DFT-r2SCAN gives LiBO2 in Pna2_1 a magnetic moment of 0.00 μB/atom.
r2SCAN+rVV10 gives amorphous niobium lanthanum titanium oxide (La/(Nb+La+Ti) = 0.37, Ti/(Nb+La+Ti) = 0.24) (remark: a learned potential made the glass) a Cahill-Pohl minimum thermal conductivity at room temperature of 0.86 W/mK, a high-temperature amorphous limit of thermal conductivity (Cahill–Pohl) of 0.95 W/mK, a longitudinal sound velocity of 4.95 km s⁻¹ and a shear-wave velocity VS of 2.48 km s⁻¹.
r2SCAN+U gives PaCo2Ba2O6 in R-3m a hole effective mass mh* in the (001) plane of 5.0 m_e.
PET-MAD-S 1.6 (machine-learned potential) predicts that AgMgP in P4/nmm has a K0 of 83 GPa.
r2SCAN+rVV10 gives MgTe in Cmcm an average electron effective mass of 0.46 m_e.
DFT-r2SCAN gives CaCu4Ga in P-6m2 a density of electronic states at εF of 0.34 per eV per atom.
BEEF-vdW predicts that Ti2Ga in P63/mmc has a lattice constant a of 4.534 angstrom and a lattice constant c of 5.467 angstrom. As measured, it has a = 4.51, c = 5.5 Å (Ni2In type, approximate composition, X-ray diffraction).
r2SCAN + SOC predicts that conduction electrons in InNaSe2 in R-3m has a peak τ-scaled power factor σS²/τ at room temperature of 8.3 ×10¹⁰ W/(m K² s), a peak τ-scaled power factor σS²/τ at 600 K of 24 ×10¹⁰ W/(m K² s) and a peak τ-scaled power factor σS²/τ at 900 K of 45 ×10¹⁰ W/(m K² s).
r2SCAN with HSE06 band edges gives interstitial Zn in rutile SnO2 in P42/mnm (in the growth that favours it most) (remark: further charges may be stable) a defect formation energy of the +2 charge state for EF at the valence band edge of -3.28 eV and a defect formation energy of the 0 charge state for EF at the valence band edge of 2.28 eV.
r2SCAN+DMFT at 600 K with a fixed double counting, paramagnetic gives AlFeCu2Te4 in P-4m2 (double counting: fixed, kelvin: 600) a PM-state E_gap (DMFT) of 0.0 eV.
r2SCAN+rVV10 gives C4H14F2N2O10P2U2 in P-1 a square root of the a-axis mean-square displacement of N at 298 K of 0.128 angstrom, a √⟨u_b²⟩ of N at 298 K of 0.149 angstrom, an rms displacement of N along c at 298 K of 0.154 angstrom, a square root of the a-axis mean-square displacement of H at 298 K of 0.206 angstrom, a √⟨u_b²⟩ of H at 298 K of 0.209 angstrom and an rms displacement of H along c at 298 K of 0.199 angstrom.
r2SCAN+U+rVV10 predicts that Cr2Cs3Br9 in P6_3/mmc (calculated at 300 K) has a 50% thermal conductivity accumulation frequency at 100 nm grain size of 26 1/cm and a 90% thermal conductivity accumulation frequency at 100 nm grain size of 56 1/cm.
DFT-r2SCAN gives Al4AuScGe2(0001) in R-3m (terminated by a half-occupied layer of Sc, with Ge beneath) an E_surf of 1.23 J/m2.
r2SCAN+rVV10 predicts that Sb(0001) [R-3m]/Si(111) [Fd-3m] has a smallest cross-interface atomic separation of 2.63 angstrom.
r2SCAN+rVV10 predicts that Ca at the Pd position in L12 Pd3Fe in Pm-3m (substituted fraction x = 1/24) (remark: doubtful: it includes the strain energy of another functional's geometry) has a ΔE_sub of 0.14 eV.
r2SCAN+rVV10 gives C10H10CuN6O6 in P-1 an E_form of -0.15 eV per atom.